With r²SCAN, we obtain for Rb4CuSi2O7 in P-1 (300 K) an isotopically pure lattice thermal conductivity of 1.2 W/(m K), a lattice thermal conductivity in 100 nm grains of 1.0 W/(m K), a lattice thermal diffusivity of 0.66 mm²/s and an isochoric heat capacity of 1.73 MJ/(m³ K).